r²SCAN predicts that O 1s core electrons in Ruddlesden-Popper SnSr₂O₄ in I4/mmm (reference: IrO2, in space group 136) has an EB referred to the valence-band maximum (VBM) of 527.95 eV, a BE shift of -2.05 eV, a ΔBE (initial-state contribution) of -3.72 eV and a relaxation contribution to the binding energy shift of 1.67 eV.

r²SCAN gives Si 2p core electrons in C40 CrSi₂ (reference: silicon, in space group 227) an EB referred to the valence-band maximum (VBM) of 99.60 eV, a BE shift of 0.81 eV, a ΔBE (initial-state contribution) of 0.93 eV and a relaxation contribution to the binding energy shift of -0.11 eV.

r²SCAN predicts that Sc 2p core electrons in Sc₃BiS₆ in P2₁/m (reference: scandium, in space group 194) has an EB referred to the valence-band maximum (VBM) of 399.45 eV, a BE shift of 1.15 eV, a ΔBE (initial-state contribution) of -0.04 eV and a relaxation contribution to the binding energy shift of 1.19 eV.

HSE06 predicts that Zn 2p3/2 core electrons in kesterite ZnAg₂SiSe₄ has an EB referred to the valence-band maximum (VBM) of 1018.44 eV.

HSE06 predicts that the P 2p3/2 core level of Ag3PO4 in P-43n has an EB referred to the valence-band maximum (VBM) of 130.87 eV.

r²SCAN predicts that Cu 2p core electrons in CuMgP in P4/nmm (reference: copper, in space group 225) has an EB referred to the valence-band maximum (VBM) of 933.87 eV, a BE shift of 1.17 eV, a ΔBE (initial-state contribution) of 0.70 eV and a relaxation contribution to the binding energy shift of 0.47 eV.

r²SCAN gives Zn 2p core electrons in chalcopyrite-type SnZnP₂ (reference: zinc, in space group 194) an EB referred to the valence-band maximum (VBM) of 1021.26 eV, a BE shift of -0.54 eV, a ΔBE (initial-state contribution) of -1.10 eV and a relaxation contribution to the binding energy shift of 0.56 eV.

r²SCAN predicts that P 2p core electrons in cubic BP (reference: CoP, in space group 62) has an EB referred to the valence-band maximum (VBM) of 129.20 eV, a BE shift of -0.30 eV, a ΔBE (initial-state contribution) of -1.28 eV and a relaxation contribution to the binding energy shift of 0.98 eV.

r²SCAN gives the Ba 3d core level of BaZnO2 in P3121 (reference: barium, in space group 229) an EB referred to the valence-band maximum (VBM) of 778.36 eV, a BE shift of -2.14 eV, a ΔBE (initial-state contribution) of -3.96 eV and a relaxation contribution to the binding energy shift of 1.82 eV.

HSE06 gives O 1s core electrons in Sn₃TiO₈ in Immm an EB referred to the valence-band maximum (VBM) of 526.85 eV.

HSE06 gives the Pb 4f7/2 core level of Pb2ZrTiO6 in I4mm an EB referred to the valence-band maximum (VBM) of 135.09 eV.

HSE06 predicts that Lu 4d5/2 core electrons in pyrochlore Ru₂Lu₂O₇ has an EB referred to the valence-band maximum (VBM) of 189.31 eV.

r²SCAN predicts that O 1s core electrons in La₂SiO₅ in C2/c (reference: IrO2, in space group 136) has an EB referred to the valence-band maximum (VBM) of 528.02 eV, a BE shift of -1.98 eV, a ΔBE (initial-state contribution) of -3.99 eV and a relaxation contribution to the binding energy shift of 2.02 eV.

r²SCAN gives the P 2p core level of CuAl3P2Se2 in P-4m2 (reference: CoP, in space group 62) an EB referred to the valence-band maximum (VBM) of 128.37 eV, a BE shift of -1.13 eV, a ΔBE (initial-state contribution) of -1.94 eV and a relaxation contribution to the binding energy shift of 0.81 eV.

r²SCAN gives O 1s core electrons in ScYO₃ in Ibca (reference: IrO2, in space group 136) an EB referred to the valence-band maximum (VBM) of 527.57 eV, a BE shift of -2.43 eV, a ΔBE (initial-state contribution) of -4.06 eV and a relaxation contribution to the binding energy shift of 1.63 eV.